r2SCAN predicts that Mn4InSnC2 [P-6m2] has a log-log slope of magnetic moment versus volume of 0.92 and a B of 110 GPa.
r2SCAN+rVV10 gives BaZrSe3 (barium zirconium selenide) [Pm-3m] a density-of-states mass of conduction electrons of 0.97 m_0, an effective conduction band density of states (300 K) of 2.4e+19 cm^-3, an energy separation between the two lowest conduction bands of 0.00 eV, a m_h* of 0.78 m_0, an effective hole mass for density of states calculations of 2.2 m_0 and a N_V (300 K) of 8e+19 cm^-3.
r2SCAN predicts that delta-gallium oxide has a calculated energy band gap of 3.26 eV. Experiment gives Ga2O3 (monoclinic, C2/m) a band gap of 4.9 eV.
r2SCAN predicts that Ho3SbO3 [C2/m] has a static ε_r of 24.4.
WC predicts that ordered Mg0.5Hg0.5S0.25Se0.75 [P3m1] (remark: doubtful: the gap is so narrow that the bands may be crossed or inverted) has a calculated E_g^dir of 0.050 eV.
r2SCAN predicts that Sr9Sn3N2 [P-3m1] has a shear modulus of 24.1 GPa, a modulus of elasticity of 58.6 GPa, a ν of 0.22, a ρ_calc of 4.45 g/cm³, a B of 34.5 GPa and a universal anisotropy index A^U of 0.37.
r2SCAN gives ordered Ba0.75Ca0.25S [Cmmm] a static ε_r of 15.0.
r2SCAN predicts that cuspidine-type La4Ga2O9 has an average phonon frequency of the La atoms of 135 1/cm, an average phonon frequency of the Ga atoms of 256 1/cm and an average phonon frequency of the O atoms of 382 1/cm.